DFT results

- P63mc AlN(10-10) on P42/nmc ZrO2(001), fit 2: r2SCAN+rVV10 with HSE06 band edges band offset VBM(film) − VBM(substrate) 1.90 eV, band offset CBM(film) − CBM(substrate) 1.85 eV
- Na2Li2CoTeO6 (space group C2): r2SCAN+U largest sphere-integrated spin magnetisation 2.60 μ_B
- monoclinic Ti4Ta2Au3C3 (space group C2/c): r²SCAN Fermi-level DOS projected onto Ti 3d orbitals (per eV per Ti atom) 0.68, Fermi-level DOS projected onto Ta 5d orbitals (per eV per Ta atom) 0.48, Fermi-level DOS projected onto Au 5d orbitals (per eV per Au atom) 0.10, Fermi-level DOS projected onto C 2p orbitals (per eV per C atom) 0.073
- Cu2InGaTe2Se2 (space group C2), holes: r2SCAN + spin-orbit coupling (remark: The undoped crystal's own electrons and holes change the coefficient by 10 μV/K or more up to 10¹⁹ per cm³ at 600 K and up to 10¹⁹ at 900 K, and the second set's often at heavier doping and lower temperature too. Those values, of which some even have their sign reversed, hang on the gap, and on giving electrons and holes the same relaxation time. r2SCAN usually makes a gap too narrow. HSE06 gives these bands a gap of 0.84 eV) (S²σ/τ)_max at T = 300 K 7.9 ×10¹⁰ W/(m K² s), (S²σ/τ)_max at T = 600 K 28 ×10¹⁰ W/(m K² s), (S²σ/τ)_max at T = 900 K 49 ×10¹⁰ W/(m K² s)
- monoclinic Ba3Si2As4 (space group C2/c): r2SCAN+rVV10 RMS atomic displacement (As, a axis, 298 K) 0.107 Å, root mean square displacement (RMSD) of As along the crystallographic b axis at 298 K 0.096 Å, √⟨u_c²⟩ of As at 298 K 0.099 Å
- orthorhombic Sr2IrO5(001) slab (space group Pnma), outermost layer SrO, subsurface 2 O, from the bulk band edges: r²SCAN E_vac − E_CBM 2.99 eV
- rhombohedral TiSnPtS6 (space group R3), two-dimensional structure, layer count 3: r2SCAN+D3(BJ) cleaving energy 0.36 J m⁻²
- rhombohedral Ca4N2HBr (space group R-3m): r2SCAN shifted to the HSE06 gap direct absorption onset at α = 1 μm⁻¹ 3.41 eV, computed energy difference ΔE (absorption onset minus band gap) 0.16 eV, direct absorption onset at α = 10 μm⁻¹ 3.67 eV, direct contribution to the absorption coefficient at 589 nm 0.00 per μm, ideal solar cell efficiency η (thickness L = 0.5 μm, direct absorption) 1.7 %
- rhombohedral PaOSCl (space group R3m): r2SCAN+rVV10 E(VB) − E(VB−1) 0.00 eV
- tetragonal MgGaCrO4 (space group P4_122): r2SCAN+U average net Bader charge per Mg atom 1.75 e, average net Bader charge per Ga atom 1.98 e, average net Bader charge per Cr atom 1.86 e, average net Bader charge per O atom -1.40 e
- monoclinic Na2BeGeSe2S2 (space group C2): PET-MAD-S 1.6 (machine-learned potential) GH 16.69 GPa, E_VRH 43.51 GPa, Γ-point frequency of the computational cell's topmost phonon branch 562.6 1/cm, mixing energy relative to Na2BeGeSe4 and Na2BeGeS4 in the I-4 structure 3.375 meV per atom, Hill-averaged Poisson ratio 0.303, speed of sound (longitudinal, polycrystalline) 4.268 km/s
- ZrTi2Mn (space group P4/mmm): r²SCAN shear modulus 47.0 GPa, modulus of elasticity 126 GPa, negative ratio of transverse to axial strain 0.34, crystallographic density Dx 6.04 g cm⁻³, inverse volume compressibility 125 GPa, universal elastic anisotropy index 0.68
- rhombohedral Sr6CaZr(BO3)6 (space group R-3), beryllium dopant on a boron site (BeB), under the most favorable growth conditions for the defect: r2SCAN with HSE06 band edges defect formation energy at the valence band maximum (q = +1) 1.10 eV, defect formation energy at the valence band maximum (q = 0) 2.40 eV, defect formation energy at the valence band maximum (q = -1) 3.82 eV
- rhombohedral SrBi2Se4 (space group R-3m): r2SCAN+rVV10 nearest-neighbour bond length d(Bi–Se) 2.86 Å, nearest-neighbour bond length d(Sr–Se) 3.07 Å
- orthorhombic VFeP (space group Pnma): PBEsol density of states within about 0.4 eV of the Fermi energy 0.824 states/eV per atom
- tetragonal yttrium molybdate (Y2Mo3O12) (space group P-42_1m), nitrogen dopant on an oxygen site (NO), Wyckoff 4e, fractional coordinates (0.37, 0.87, 0.69), defect formation energy minimized over allowed chemical potentials: r2SCAN with HSE06 band edges defect formation energy at mid-gap 3.41 eV
- tetragonal V2Ru(116) slab (space group I4/mmm): r²SCAN surface energy γ 3.23 J m⁻²
- cubic Ca4P6N12S (space group I-43m): r²SCAN energy above the convex hull 1 meV per atom, E_coh 5.04 eV atom⁻¹, crystallographic density Dx 2.79 g cm⁻³
- hexagonal Mg2NiAl (space group P6_3/mmc), uniaxially strained by +0.75% along [1-100]: HSE06 density of states within about 0.2 eV of the Fermi energy 0.262 states/eV per atom, E(ε) − E(0) 0.136 meV per atom, uniaxial tensile stress (negative in compression) 0.613 GPa
- CsAgSn2O3 (space group C2): LDA (remark: doubtful: it includes the strain energy of another functional's geometry) formation enthalpy -1.05 eV atom⁻¹
- Ti2MnGa (space group F-43m): r²SCAN atomic volume 15.4 Å^3/atom
- orthorhombic Ca6Au5Sn (space group Immm): r²SCAN computed energy gap 0.00 eV
- monoclinic platinous nitrate (Pt(NO3)2) (space group P2_1/c), T/K = 300: r2SCAN+rVV10 100 × F_cubic/F_harmonic at classical thermal displacements 12
- wollastonite-2M (monocalcium silicate): r²SCAN conduction-band density-of-states effective mass 0.50 m0, CB effective density of states at 300 K 8.9e+18 cm^-3, energy distance from the lowest conduction band to the next 0.52 eV, hole effective mass mh* 17 m0, hole density-of-states effective mass 15 m0, Nv at 300 K 1.5e+21 cm^-3